Calculated properties

r2SCAN+U predicts that CaFeO8P2Sr [P-1, triclinic] has a lattice vibrational entropy at 50 K of 17 J/(mol K), a lattice vibrational entropy at 100 K of 64 J/(mol K), a lattice vibrational entropy at 200 K of 161 J/(mol K), a lattice vibrational entropy at 298 K of 242 J/(mol K), a lattice vibrational entropy at 600 K of 422 J/(mol K) and a lattice vibrational entropy at 1000 K of 575 J/(mol K).